DFT results

| compound | symmetry | theory | result |
|---|---|---|---|
| Ni2BeSi | Fm-3m | r2SCAN | unit cell volume 156.6 Å³; number of formula units Z 4 |
| ScAgOS | No. 119 | SevenNet-0 (machine-learned potential) | unit cell volume 257.0 Å³; number of formula units Z 4; volume per atom 16.06 Å³ |
| MgZn3O4 | Cc | PET-OMat-S (machine-learned potential) | unit cell volume (32 atoms) 395.5 Å³ |
| Y2FeSi3 | No. 194 | PBE | unit cell volume (24 atoms) 445.2 Å³ |